Calculated properties

r²SCAN predicts that Ra3GaO5 (space group I4/mcm) has a saturation magnetisation μ_0M_s of 0.070 T and a spin polarization P at the Fermi energy of -100 %.

r2SCAN+U gives trigonal CoTiRuO$_6$ (space group #163) a magnitude of the Ti quadrupole coupling constant of 5.54 MHz, a highest nuclear quadrupole resonance frequency of titanium of 1.19 MHz, an electric field gradient V$_{zz}$ at Ru of 4.88 ×10²¹ V/m², an asymmetry parameter η of the Ru EFG tensor of 0.00, a magnitude of the Ru quadrupole coupling constant of 54.3 MHz and a highest nuclear quadrupole resonance frequency of ruthenium of 16.3 MHz.

diffusion Monte Carlo on cohesion (with LDA's fixed nodes) predicts that trigonal CaCd$_2$Cl$_6$ (space group #162) has a diffusion Monte Carlo cohesive energy of 3.07 eV atom⁻¹.

r2SCAN+U and HSE06 predicts that LiMoP2O7 (space group P21) has an electronic contribution to the dielectric constant of 2.77, an ionic dielectric constant of 2.94, a refr. index of 1.66, an optical birefringence of 0.047, an optical reflectivity at photon energies below E$_g$ of 0.062 and a clamped-ion polarisability of 12.3 Å³ per formula unit.